Simulation summary

DFT-HSE06 run on NiCu2Au4 (space group I4/mmm, No. 139) finished: theoretical band gap = 0.00 eV
r²SCAN+D3(BJ) run on Sn2S3Te (space group P-3m1, No. 164), biaxially strained by -0.5% in the (0001) plane finished: atomic volume = 25.5 Å^3/atom
DFT-r2SCAN run on CoSbS (space group P213), (210) surface, ending in Co over Sb2S2 finished: energy of occupied surface states above the valence band maximum = 0.13 eV, depth of empty surface states below the conduction band minimum = 0.18 eV, mean in-plane tensile surface stress = 0.0 N/m
DFT-r2SCAN run on Ba3Pt2ZrO9 (space group P63/mmc) finished: atomic volume = 14.3 Å^3/atom
DFT-r2SCAN run on YMgCu (space group Cmcm, No. 63) finished: atomic volume = 21.2 Å^3/atom
DFT-r2SCAN run on Mg5Pd3Ag (space group P63/mcm) finished: per-atom electron population of the occupied Pd(4d) states = 9.7, centroid of the occupied Pd 4d PDOS (EF = 0) = -3.09 eV, per-atom electron population of the occupied Ag(4d) states = 9.9, centroid of the occupied Ag 4d PDOS (EF = 0) = -5.29 eV
r²SCAN+rVV10 run on C6H6AgClO4 (space group Cmcm, No. 63) finished: elastic stiffness constant C11 = 35.1 GPa, elastic stiffness constant C12 = 6.3 GPa, elastic stiffness constant C13 = 21.2 GPa, elastic stiffness constant C22 = 41.6 GPa, elastic stiffness constant C23 = 22.6 GPa, elastic stiffness constant C33 = 40.5 GPa
r²SCAN+rVV10 run on Ga2TeSeS (space group Cc, No. 9) finished: modulus of rigidity (G) = 18.4 GPa, Young's modulus = 46.3 GPa, Poisson's coefficient ν = 0.26, mass per unit volume = 4.74 g/cm^3, bulk modulus (K) = 29.4 GPa, universal anisotropy factor AU = 0.89